Computed values

titanium dioxide in Pnma by DFT-PBEsol → unit-cell volume (Z = 4) 198.0 Å³
GeSi₂N₄ in Pm by GFN1-xTB (tight binding) → cell volume V (14 atoms) 165.1 Å³, volume per atom 11.80 Å³
Bi₂TeO₆ in Cmce by DFT-r2SCAN → conventional cell volume 483.5 Å³, number of formula units Z 4, volume per atom 13.43 Å³
tantalum molybdenum nitride TaMo₄N₅ in Amm2 by OFR2 → conventional cell volume 203.7 Å³, number of atoms in the cell 20
PbMg7Cd8Te8Se8 in P1 by HSEsol → unit cell volume (32 atoms) 977.0 Å³
HoHg₂ intermetallic in P6/mmm by DFT-r2SCAN → cell volume (3 atoms) 70.08 Å³
ScAlRh₂ intermetallic in Fm3̄m by MS2 → conventional cell volume 237.5 Å³, number of atoms in the cell 16, volume per atom 14.84 Å³
yttrium cobalt aluminum silicide YCo₃AlSi in P6₃/mmc by DFT-PBE → unit cell volume (Z = 2) 169.7 Å³, volume per atom 14.14 Å³
CuIn₅ intermetallic in I4/mcm by DFT-r2SCAN → unit-cell volume 559.7 Å³, number of formula units Z 4
SnGeSi₂O₈ in C2 by MACE-MPA-0 (machine-learned potential) → volume of the unit cell 402.1 Å³, number of formula units Z 2, volume per atom 16.76 Å³
LaCuAuGa2 in I-4m2 by DFT-HSE06 → unit cell volume 199.6 Å³, number of atoms in the cell 10, volume per atom 19.96 Å³
LaTiRu2O6 in R3 by MACE-MPA-0 (machine-learned potential) → unit-cell volume (hexagonal axes, Z = 3) 362.5 Å³, volume per atom 12.08 Å³